Calculated properties

With DFT (PBE), we obtain for InScN<sub>2</sub> in R-3m a unit cell volume (hexagonal axes) of 148.0 Å³ and a number of formula units Z of 3.
Calculations on SbLaO<sub>3</sub> in R3m with HISS yield a volume of the conventional unit cell (hexagonal axes, Z = 3) of 310.7 Å³.
Calculations on Pt<sub>3</sub>Mo in I4/mmm with DFT (PBEsol) yield a unit cell volume (8 atoms) of 119.5 Å³.
With r2SCAN meta-GGA, we obtain for Al<sub>4</sub>Pt<sub>7</sub>Y in I4/mmm a unit cell volume of 368.4 Å³, a number of formula units Z of 2 and a volume per atom of 15.35 Å³.
With r2SCAN+rVV10, we obtain for NaCs<sub>2</sub>SbS<sub>4</sub> in C2 a unit cell volume of 544.6 Å³, a number of atoms in the cell of 16 and a volume per atom of 34.04 Å³.
With MACE-MPA-0 (machine-learned potential), we obtain for GaNi<sub>2</sub>Mg in P4/mmm a conventional cell volume (Z = 1) of 52.94 Å³.
With HSE06 hybrid DFT, we obtain for Al<sub>2</sub>Mg<sub>2</sub>Ca in I4/mmm a volume of the conventional unit cell (10 atoms) of 241.6 Å³.
With PET-OMat-S (machine-learned potential), we obtain for zeta′-GaAg<sub>2</sub> a unit-cell volume (Z = 3) of 156.1 Å³.
Calculations on MnFe2Co3 in P4/mmm with MEAM (force field) yield a volume of the conventional unit cell (6 atoms) of 69.33 Å³.
Calculations on Pt<sub>5</sub>IrFe<sub>2</sub> in Pbam with r2SCAN meta-GGA yield a volume of the conventional unit cell (16 atoms) of 232.0 Å³.
With DFT (PBEsol), we obtain for ZnHg<sub>2</sub>PbSe<sub>4</sub> in Pm a unit cell volume of 222.4 Å³ and a number of atoms in the cell of 8.
With r2SCAN meta-GGA, we obtain for Au<sub>3</sub>SeF<sub>2</sub> in Immm a cell volume V (12 atoms) of 217.7 Å³.
Calculations on PtNi<sub>4</sub>Ti<sub>5</sub> in P4/mmm with r2SCAN meta-GGA yield a unit cell volume (10 atoms) of 137.5 Å³.
With HSE06 hybrid DFT, we obtain for V<sub>2</sub>CrAlO<sub>6</sub> in R3 a unit cell volume (hexagonal axes) of 286.5 Å³ and a number of formula units Z of 3.
With r2SCAN+rVV10, we obtain for Sn<sub>2</sub>TeSe<sub>3</sub> in C2/m a unit cell volume of 671.8 Å³, a number of formula units Z of 4 and a volume per atom of 27.99 Å³.
Calculations on NiRu<sub>2</sub>IrLa<sub>2</sub> in C2/m with N12 yield a volume of the conventional unit cell of 215.3 Å³ and a number of atoms in the cell of 12.
With PET-OMat-S (machine-learned potential), we obtain for BaFe2S3 in Cmcm a conventional cell volume (Z = 4) of 504.5 Å³.
With r2SCAN meta-GGA, we obtain for AlHf<sub>3</sub> in P6<sub>3</sub>/mmc a unit-cell volume (Z = 2) of 162.2 Å³.
Calculations on Ga<sub>6</sub>In<sub>3</sub>AlP<sub>10</sub> in P1 with GFN1-xTB (tight binding) yield a cell volume V of 463.8 Å³ and a number of formula units Z of 1.
Calculations on Hf<sub>3</sub>GeC in Cmcm with HSE06 hybrid DFT yield a cell volume V of 334.9 Å³ and a number of atoms in the cell of 20.
With r2SCAN meta-GGA, we obtain for Mn<sub>2</sub>Sr<sub>7</sub>O<sub>11</sub> in I4/mmm a unit cell volume (Z = 2) of 568.0 Å³.
With MACE-MPA-0 (machine-learned potential), we obtain for Zn<sub>3</sub>Cd<sub>2</sub>Mg<sub>2</sub>S<sub>7</sub> in Cm a cell volume V of 633.4 Å³ and a number of formula units Z of 2.
Calculations on chalcopyrite zinc silicon diphosphide with MS2 yield a unit cell volume (Z = 4) of 300.6 Å³ and a volume per atom of 18.79 Å³.
Calculations on CsO3Cl in R3m with PBE+D3 yield a unit cell volume (hexagonal axes) of 287.5 Å³, a number of formula units Z of 3 and a volume per atom of 19.17 Å³.
Calculations on Na2Sb(SO4)F3 in Cmce with r2SCAN meta-GGA yield a conventional cell volume (88 atoms) of 1188 Å³ and a volume per atom of 13.50 Å³.
With r2SCANh, we obtain for Sr<sub>3</sub>Zr<sub>4</sub>GeAs<sub>8</sub>O<sub>32</sub> in Cm a volume of the unit cell of 1476 Å³ and a number of formula units Z of 2.
With r2SCAN+rVV10, we obtain for BeCd<sub>4</sub>Te<sub>5</sub> in I-4 a cell volume V of 634.8 Å³, a number of atoms in the cell of 20 and a volume per atom of 31.74 Å³.
With r2SCAN+rVV10, we obtain for Ba2InSbSe5 in Cmc21 a unit-cell volume of 1077 Å³, a number of formula units Z of 4 and a volume per atom of 29.92 Å³.
With PBE+D4, we obtain for rock-salt rubidium chloride in Fm-3m a cell volume V (8 atoms) of 296.3 Å³.
With r2SCAN meta-GGA, we obtain for ZnAuSc<sub>2</sub> in Fm-3m a volume of the conventional unit cell of 303.0 Å³, a number of formula units Z of 4 and a volume per atom of 18.94 Å³.
With r2SCAN meta-GGA, we obtain for Y<sub>5</sub>As<sub>4</sub>Te in Immm a cell volume V of 511.6 Å³, a number of atoms in the cell of 20 and a volume per atom of 25.58 Å³.
Calculations on WHfC<sub>2</sub> in R-3m with PET-OMat-S (machine-learned potential) yield a cell volume (hexagonal axes, Z = 3) of 136.3 Å³.